Simulation summary

crystal, symmetry, system, functional, remark, result, experiment
orthorhombic NbCuCs2Se4, Fddd, at the r2SCAN+rVV10 geometry, G0W0@PBE, -, theoretical bandgap 2.9 eV, -
trigonal VSrTeO6, P312, calculated at 300 K, r²SCAN, -, phonon thermal conductivity in the a direction inside one 100 nm grain 3.0 W/(m K); grain-interior phonon thermal conductivity parallel to b at 100 nm grain size 3.0 W/(m K); c-axis lattice thermal conductivity of a single 100 nm grain 1.8 W/(m K), -
Cr2O2ClF, Pmm2, -, r2SCAN+U+rVV10, -, m_e* along b 0.78 m0; electron effective mass along a 7.2 m0; m_e*[001] 32 m0, -
Ca2(CO3)F2, Pbcn, -, r²SCAN, -, shear modulus μ 36.3 GPa; modulus of elasticity in tension 94.7 GPa; Poisson's ratio 0.30; crystallographic density D_x 3.17 g cm⁻³; bulk modulus B 75.0 GPa; universal anisotropic index 0.77, "density = 3.126 g/cm³ (brenkite, X-ray cell)"
trigonal Hf2Se3S, P-3m1, valence-band holes, HSE06 + SOC, -, thermoelectric power at 300 K and a carrier density of 1e+18 cm⁻³ 448 μV/K; thermoelectric power at 300 K and a carrier density of 1e+19 cm⁻³ 263 μV/K; thermoelectric power at 300 K and a carrier density of 1e+20 cm⁻³ 123 μV/K; thermoelectric power at 300 K and a carrier density of 1e+21 cm⁻³ 31 μV/K, -
orthorhombic IrGaS, Pmn2_1, -, r²SCAN, -, highest linear electro-optical (Pockels) coefficient 3.98 pm/V; (n³r)_max 332 pm/V; max. EO figure of merit n³r/ε_r (ε_r parallel to the field) 13.3 pm/V, -
monoclinic V5RbSe8, C2/m, -, r²SCAN, -, theoretical bandgap 0.0 eV, -
quartz-type BAsO4, P3_121, B_As, r2SCAN with HSE06 band edges, further charges may be stable, ZPL position for electron capture by a center of charge -1 2.74 eV; Franck–Condon shift for electron capture at charge -1 1.25 eV; average phonon energy for electron capture in charge state -1 113 meV; lower bound on the HR factor for electron capture at charge -1 11.0; configuration-coordinate crossing-point barrier for electron capture by the -1 charge state 0.45 eV; vertical emission energy for radiative electron capture by the -1 state 1.50 eV, -
hexagonal MoW3Te8, P-6m2, -, r2SCAN+rVV10 and r2SCAN, -, maximum TSM electromechanical coupling k² 0.0 %; largest effective e_31 of a substrate-clamped film 0.06 C m⁻²; maximum energy harvesting figure of merit 0.02 GPa, -
monoclinic Sc3I7Cl, Cm, -, r2SCAN+rVV10, -, 3d orbital population per Sc atom (occupied states) 1.7; Sc 3d-band center vs. E_F (occupied states) -3.71 eV; 5p orbital population per I atom (occupied states) 5.3; I 5p-band center vs. E_F (occupied states) -3.83 eV; 3p orbital population per Cl atom (occupied states) 5.4; Cl 3p-band center vs. E_F (occupied states) -6.30 eV, -
hexagonal LaSeF, P6_3/mmc, "V_La, at the chemical potential limit most favorable to the defect", r2SCAN with HSE06 band edges, -, midgap formation energy 2.81 eV, -
monoclinic Ga2Ni4Ca3, C2/m, -, r²SCAN, -, lightness (L*) 78; a* value 3; b* (CIELAB color) 1; chroma (C*_ab) 3, -
In2Ca2S5, -, free-standing 2D crystal, HSE12, "doubtful: the run may have ended in a false, metastable or unconverged electronic or spin state", E_vac − E_CBM 4.2 eV, -
monoclinic Mo2ZnO7, P2_1, valence-band holes, HSE06 + SOC, -, peak thermoelectric power factor per relaxation time at 300 K 13 ×10¹⁰ W/(m K² s); peak thermoelectric power factor per relaxation time at 600 K 21 ×10¹⁰ W/(m K² s); peak thermoelectric power factor per relaxation time at 900 K 21 ×10¹⁰ W/(m K² s), -
tetragonal In2MgLa9, P4/mmm, -, r²SCAN, -, shear modulus μ 21.0 GPa; modulus of elasticity in tension 52.1 GPa; Poisson's ratio 0.24; crystallographic density D_x 6.28 g cm⁻³; bulk modulus B 33.7 GPa; universal anisotropic index 0.15, -
triclinic Nb4AgCu3O12, P1, -, DD-RSH-CAM, -, theoretical bandgap 2.4 eV, -